Calculated properties

- Au3CuPt in C2/c, monoclinic: DFT (r2SCAN) nearest-neighbour bond length d(Cu–Au) 2.76 Å, nearest-neighbour bond length d(Pt–Au) 2.79 Å, nearest-neighbour bond length d(Pt–Cu) 2.79 Å
- CuZrGeAs in P4/nmm, tetragonal: DFT (r2SCAN) nearest-neighbour bond length d(Cu–As) 2.50 Å, minimum Ge–Ge interatomic distance 2.62 Å, nearest-neighbour bond length d(Zr–As) 2.80 Å
- Ga4Ag5Ba2 in Fmmm, orthorhombic: DFT (r2SCAN) nearest-neighbour bond length d(Ag–Ga) 2.63 Å, nearest-neighbour bond length d(Ba–Ga) 3.44 Å
- CuLa4Se3 in P2/c, monoclinic: r2SCAN+rVV10 nearest-neighbour bond length d(La–Cu) 3.01 Å, nearest-neighbour bond length d(La–Se) 3.03 Å
- MoZrSc2O8 in Cmmm, orthorhombic: DFT (r2SCAN) nearest-neighbour bond length d(Mo–O) 1.91 Å, nearest-neighbour bond length d(Zr–O) 2.03 Å, nearest-neighbour bond length d(Sc–O) 2.04 Å
- C28H28Cl6Fe2N4O2S2 in P-1, triclinic: r2SCAN+rVV10 nearest-neighbour bond length d(C–Cl) 1.77 Å, nearest-neighbour bond length d(Fe–C) 2.01 Å
- GdNaTe4 in P4/nbm, tetragonal: r2SCAN+rVV10 minimum Te–Te interatomic distance 2.79 Å, nearest-neighbour bond length d(Gd–Te) 3.22 Å, nearest-neighbour bond length d(Na–Te) 3.35 Å
- IrTcHf2 in Fm-3m, cubic: DFT (r2SCAN) nearest-neighbour bond length d(Hf–Ir) 2.81 Å, nearest-neighbour bond length d(Hf–Tc) 2.81 Å
- La5Pd6 in Cmmm: DFT (r2SCAN) minimum Pd–Pd interatomic distance 2.66 Å, nearest-neighbour bond length d(La–Pd) 2.99 Å
- PuSe2I2 in P-1: r2SCAN+rVV10 minimum Se–Se interatomic distance 2.31 Å, nearest-neighbour bond length d(Pu–Se) 2.91 Å, nearest-neighbour bond length d(Pu–I) 3.10 Å
- Ga2Ir2NiMnTi2 in P-4m2, tetragonal: DFT (r2SCAN) nearest-neighbour bond length d(Ti–Ir) 2.60 Å, nearest-neighbour bond length d(Ti–Ni) 2.60 Å, nearest-neighbour bond length d(Ir–Ga) 2.62 Å, nearest-neighbour bond length d(Ni–Ga) 2.62 Å, nearest-neighbour bond length d(Mn–Ga) 2.68 Å
- CeNiAl4 in Cmcm: DFT (r2SCAN) nearest-neighbour bond length d(Ni–Al) 2.30 Å, minimum Al–Al interatomic distance 2.59 Å, nearest-neighbour bond length d(Ce–Al) 3.02 Å
- AgSrSF in P4/nmm, tetragonal: DFT (r2SCAN) nearest-neighbour bond length d(Sr–F) 2.48 Å, nearest-neighbour bond length d(Ag–S) 2.69 Å
- ZrCr2 in Cmcm: DFT (r2SCAN) minimum Cr–Cr interatomic distance 2.50 Å, nearest-neighbour bond length d(Zr–Cr) 2.90 Å
- FeBaF6 in R-3m, rhombohedral: r2SCAN+U nearest-neighbour bond length d(Fe–F) 1.85 Å, nearest-neighbour bond length d(Ba–F) 2.80 Å
- CrAg2O5 in C2/c, monoclinic: DFT (r2SCAN) nearest-neighbour bond length d(Cr–O) 1.64 Å, nearest-neighbour bond length d(Ag–O) 2.08 Å